Calculated properties

With r²SCAN+rVV10, we obtain for the (0001) facet of Sb₂Te₂S in R-3m (terminated by Te over Sb) a surface formation energy of 0.16 J m⁻². With r²SCAN, we obtain for the (100) facet of BaCoSi₂ in Pmmn (3.9 Å thick film) a surface formation energy of 1.09 J m⁻².